Computed values

[PBEsol] CdZn4Se5 [I-4m2]: unit-cell volume (20 atoms) = 469.8 Å³, volume per atom = 23.49 Å³
[PET-OMat-S (machine-learned potential)] K5CuSb2 [No. 166]: unit cell volume (hexagonal axes, 24 atoms) = 883.6 Å³
[r²SCAN+rVV10] TlTe [No. 140]: unit cell volume (Z = 16) = 1043 Å³
[r²SCAN] TaMo2 [P63/mmc]: unit cell volume = 203.7 Å³, number of formula units Z = 4
[MACE-MPA-0 (machine-learned potential)] BaGa4 [No. 139]: unit cell volume = 231.9 Å³, number of atoms in the cell = 10
[LDA] β-InSe [P63/mmc]: cell volume V = 224.9 Å³, number of atoms in the cell = 8
[SevenNet-0 (machine-learned potential)] Ba2RuTaO6 [P4/mmm]: volume of the unit cell (Z = 1) = 138.9 Å³, volume per atom = 13.89 Å³
[r²SCAN] LuMnFe2Be2 [No. 65]: volume of the unit cell = 159.0 Å³, number of formula units Z = 2
[HSE06] YSc2AlN4 [No. 166]: unit cell volume (hexagonal axes, 24 atoms) = 271.4 Å³
[HSE06] NaLi2O3 [R32]: volume of the conventional unit cell (hexagonal axes, 36 atoms) = 370.3 Å³
[r²SCAN] Hf3Sn [No. 194]: conventional cell volume (8 atoms) = 171.1 Å³
[TM] PtPd [No. 141]: unit cell volume (8 atoms) = 118.6 Å³
[PBE+U] Ba4CrMo2O12 [No. 166]: unit cell volume (hexagonal axes) = 794.6 Å³, number of atoms in the cell = 57
[r²SCAN] IrSn2 [No. 64]: volume of the conventional unit cell = 494.4 Å³, number of formula units Z = 8, volume per atom = 20.60 Å³
[r²SCAN] KSO2Cl [No. 4]: unit-cell volume = 231.0 Å³, number of formula units Z = 2, volume per atom = 23.10 Å³
[PBEsol] Ga2At3 [No. 141]: conventional cell volume = 695.7 Å³, number of atoms in the cell = 20